Computed values

We ran PBEsol+DMFT on NiHfP (P$\bar{6}$m2) ((0001) in-plane biaxial strain of +2.4%, no out-of-plane cell relaxation) and found that its γ$_{el}$ is 4.635 mJ/(mol K²). When MoZrSe$_{3}$Te (P3m1) (shear strain of +3% between the [1$\bar{1}$00] and [0001] directions) is calculated with PBEsol+DMFT, the γ$_{el}$ is 5.070 mJ/(mol K²). When NiAs-type TiS is calculated with PBEsol+DMFT, the γ$_{el}$ is 3.934 mJ/(mol K²). We ran r²SCAN on La4AgN (Pmmn) and found that its energy above the hull (EAH) is 78 meV per atom, its cohesion energy is 4.45 eV per atom, its density of states at the Fermi energy is 0.98 per eV per atom, its Sommerfeld parameter γ from the bare DOS at E$_{F}$ is 13.92 mJ/(mol K²) and its crystal density is 6.00 g/cm³. We ran r²SCAN on GaRuFe$_{2}$C (P4/mmm) and found that its energy above the hull (EAH) is 193 meV per atom, its cohesion energy is 5.17 eV per atom, its density of states at the Fermi energy is 0.81 per eV per atom, its Sommerfeld parameter γ from the bare DOS at E$_{F}$ is 9.55 mJ/(mol K²) and its crystal density is 8.31 g/cm³. When AgBiP2S6 (P-1) is calculated with r2SCAN+rVV10, the S$_{vib}$ at 50 K is 48 J/(mol K), the S$_{vib}$ at 100 K is 116 J/(mol K), the S$_{vib}$ at 200 K is 228 J/(mol K), the S$_{vib}$ at 298 K is 310 J/(mol K), the S$_{vib}$ at 600 K is 470 J/(mol K) and the S$_{vib}$ at 1000 K is 595 J/(mol K). When Fe2PtPdSiGe (P4mm) is calculated with PBEsol+DMFT, the γ$_{el}$ is 158.94 mJ/(mol K²). When In$_{3}$PtPd$_{2}$Y$_{3}$ (P$\bar{6}$2m) is calculated with r²SCAN, the energy above the hull (EAH) is 32 meV per atom, the cohesion energy is 4.67 eV per atom, the density of states at the Fermi energy is 0.90 per eV per atom, the Sommerfeld parameter γ from the bare DOS at E$_{F}$ is 18.99 mJ/(mol K²), the crystal density is 8.62 g/cm³ and the ΔH$_{f}$ (incl. SOC) is -0.951 eV per atom.